Calculated properties

Compound; Symmetry; Case; Functional; Remark; Result
YVO4; Cmcm; Mo on V's site; r2SCAN with HSE06 band edges; further charges may be stable; "number of unpaired electrons per defect of charge +1 0.00; number of unpaired electrons per defect of charge 0 1"
CdAl₄Sb₄S; R3m; substitutional Mg impurity at the Al site, Wyck. 3a, frac. coords. 0 0 0.39; r2SCAN+rVV10 with HSE06 band edges; further charges may be stable; "number of unpaired electrons per defect of charge 0 1; number of unpaired electrons per defect of charge -1 0.00"
anti-bixbyite trimagnesium diarsenide; -; substitutional Li impurity at the Mg site; r2SCAN with HSE06 band edges; further charges may be stable; "number of unpaired electrons per defect of charge 0 1; number of unpaired electrons per defect of charge -1 0.00"
Mg₂GaPN₄; Pmn2₁; N antisite on the Ga site; r2SCAN with HSE06 band edges; -; "number of unpaired electrons per defect of charge +2 0.00; number of unpaired electrons per defect of charge +1 1; number of unpaired electrons per defect of charge 0 0.00; number of unpaired electrons per defect of charge -1 1; number of unpaired electrons per defect of charge -2 0.00"
CaCrO4; I41/amd; La on Ca's site; r2SCAN with HSE06 band edges; "further charges may be stable; Its formation energy is below zero at every Fermi level, so either the crystal takes up this defect in bulk, or a competing phase that would limit it isn't listed"; "number of unpaired electrons per defect of charge +1 0.00; number of unpaired electrons per defect of charge 0 1"
CaGa₂O₄ (monocalcium gallate); P2₁/c; substitutional Li impurity at the Ca site, Wyck. 4e, frac. coords [0.46, 0.24, 0.15]; r2SCAN with HSE06 band edges; -; "number of unpaired electrons per defect of charge +3 0.00; number of unpaired electrons per defect of charge +2 1; number of unpaired electrons per defect of charge +1 0.00; number of unpaired electrons per defect of charge 0 1; number of unpaired electrons per defect of charge -1 0.00"
La₃CuO₂S₃; Pnma; substitutional Co impurity at the Cu site; r2SCAN with HSE06 band edges; further charges may be stable; "number of unpaired electrons per defect of charge +1 3; number of unpaired electrons per defect of charge 0 2"
KInBr4; Pnna; Ni on In's site; r2SCAN+rVV10 with HSE06 band edges; further charges may be stable; "number of unpaired electrons per defect of charge 0 3; number of unpaired electrons per defect of charge -1 2"
NaY(PO4)F; C2/m; Zr on Y's site; r2SCAN with HSE06 band edges; -; "number of unpaired electrons per defect of charge +1 0.00; number of unpaired electrons per defect of charge 0 1; number of unpaired electrons per defect of charge -1 2"
AgBiCr₂O₈; I4̄; Cr-site vacancy, crystallographic site 2d, (x, y, z) = (0, 0.5, 0.75); r2SCAN with HSE06 band edges; By its imaginary polar vibration the perfect crystal would distort at 0 K, and these numbers are for the undistorted form; "number of unpaired electrons per defect of charge +1 1; number of unpaired electrons per defect of charge 0 0.00; number of unpaired electrons per defect of charge -6 0.00"
M-yttrium orthotantalate; C2/c; O-site vacancy, Wyckoff site 8f, x = 0.24, y = 0.47, z = 0.21; r2SCAN with HSE06 band edges; -; "number of unpaired electrons per defect of charge +2 0.00; number of unpaired electrons per defect of charge +1 1; number of unpaired electrons per defect of charge 0 0.00; number of unpaired electrons per defect of charge -1 1; number of unpaired electrons per defect of charge -2 0.00"
YF₃ (yttrium(III) fluoride); P3̄c1; substitutional Zr impurity at the Y site; r2SCAN with HSE06 band edges; -; "number of unpaired electrons per defect of charge +1 0.00; number of unpaired electrons per defect of charge 0 1; number of unpaired electrons per defect of charge -1 2; number of unpaired electrons per defect of charge -2 1; number of unpaired electrons per defect of charge -3 0.00"
ordered Ga₀.₅Al₀.₅P; R3m; Al-site vacancy; r2SCAN with HSE06 band edges; -; "number of unpaired electrons per defect of charge +3 0.00; number of unpaired electrons per defect of charge +1 0.00; number of unpaired electrons per defect of charge -1 0.00; number of unpaired electrons per defect of charge -2 1; number of unpaired electrons per defect of charge -3 0.00"
BiMg2O2(PO4); Pnma; V on Mg's site, site 4c at 0.41 0.25 0.8; r2SCAN with HSE06 band edges; -; "number of unpaired electrons per defect of charge +3 0.00; number of unpaired electrons per defect of charge +2 1; number of unpaired electrons per defect of charge +1 2; number of unpaired electrons per defect of charge 0 3"
MoSeS (molybdenum sulfoselenide); P6̄m2; substitutional F impurity at the Se site; r2SCAN+rVV10 with HSE06 band edges; further charges may be stable; "number of unpaired electrons per defect of charge +1 0.00; number of unpaired electrons per defect of charge 0 1"
Bi₂O₂(SO₄); C2/c; substitutional Ni impurity at the Bi site; r2SCAN with HSE06 band edges; further charges may be stable; "number of unpaired electrons per defect of charge +1 2; number of unpaired electrons per defect of charge 0 1; number of unpaired electrons per defect of charge -1 2; number of unpaired electrons per defect of charge -2 1; number of unpaired electrons per defect of charge -3 0.00"